Calculated properties

[r2SCAN] La8Ir3PtAu4 (space group R-3m): hull distance = 33 meV atom⁻¹, cohesive energy Ec = 5.42 eV/atom, DOS(EF) = 0.54 per eV per atom, bare electronic specific heat coefficient γ = 20.2 mJ/(mol K²), volumetric mass density = 9.85 g cm⁻³, SOC-corrected formation energy = -0.881 eV/atom
[r2SCAN+rVV10] InZr4Te8 (space group R-3m, No. 166): hull distance = 25 meV atom⁻¹, cohesive energy Ec = 4.54 eV/atom, DOS(EF) = 0.35 per eV per atom, bare electronic specific heat coefficient γ = 10.7 mJ/(mol K²), volumetric mass density = 5.87 g cm⁻³, SOC-corrected formation energy = -0.945 eV/atom
[r2SCAN+U] Ba2EuNpO6 (space group P-1, No. 2): DOS(EF) = 0.53 per eV per atom, bare electronic specific heat coefficient γ = 12.4 mJ/(mol K²), volumetric mass density = 7.46 g cm⁻³, DOS(EF) (with SOC) = 0.53 per eV per atom
[PBEsol+DMFT] Ir2CoPt (11-20) surface (space group R3m, No. 160), 4.0 Å film: Sommerfeld coefficient γ = 52.92 mJ/(mol K²)
[r2SCAN] Y2Zn3In3 (space group Pmmm, No. 47): hull distance = 92 meV atom⁻¹, cohesive energy Ec = 2.88 eV/atom, DOS(EF) = 0.42 per eV per atom, bare electronic specific heat coefficient γ = 8.00 mJ/(mol K²), volumetric mass density = 6.93 g cm⁻³
[PBEsol+DMFT] α-molybdenum diboride (MoB2) (space group P6/mmm, No. 191): Sommerfeld coefficient γ = 4.080 mJ/(mol K²); vs experiment: MoB2 (phase not stated): Sommerfeld coefficient 3.39 mJ/(mol K²)
[r2SCAN] MnAu3Zn (space group P21/m, No. 11): hull distance = 21 meV atom⁻¹, cohesive energy Ec = 3.25 eV/atom, DOS(EF) = 0.27 per eV per atom, bare electronic specific heat coefficient γ = 3.25 mJ/(mol K²), volumetric mass density = 14.44 g cm⁻³, SOC-corrected formation energy = -0.263 eV/atom
[r2SCAN] FeIrPt2 (space group Cmmm): hull distance = 70 meV atom⁻¹, cohesive energy Ec = 5.96 eV/atom, DOS(EF) = 0.77 per eV per atom, bare electronic specific heat coefficient γ = 7.28 mJ/(mol K²), volumetric mass density = 18.4 g cm⁻³, SOC-corrected formation energy = -0.161 eV/atom
[PBEsol+DMFT] LaMnSi3 (space group Fmm2, No. 42): Sommerfeld coefficient γ = 6.765 mJ/(mol K²)
[r2SCAN] RbGdO2 (space group R-3m, No. 166): Cv(50 K) = 25.2 J/(mol K), Cv(100 K) = 50.8 J/(mol K), Cv(200 K) = 78.0 J/(mol K), Cv(298 K) = 88.4 J/(mol K), Cv(600 K) = 96.8 J/(mol K), Cv(1000 K) = 98.8 J/(mol K)
[r2SCAN] CuBSeS (space group Cc, No. 9): Cv(50 K) = 17.2 J/(mol K), Cv(100 K) = 40.8 J/(mol K), Cv(200 K) = 68.4 J/(mol K), Cv(298 K) = 81.6 J/(mol K), Cv(600 K) = 94.4 J/(mol K), Cv(1000 K) = 97.6 J/(mol K)
[PBEsol] rocksaline MgMoN2, at 6 GPa: lowest zone-centre optic mode frequency (negative when imaginary) = 128.5 cm⁻¹, mean linear expansion coefficient α at room temperature = 4.842 10⁻⁶/K, linear thermal expansivity normal to the c-axis at room temperature = 4.595 10⁻⁶/K, linear thermal expansivity along c at room temperature = 5.335 10⁻⁶/K, Grüneisen coefficient at a temperature of 300 K = 1.430, heat capacity Cp at room temperature = 66.44 J/(mol K)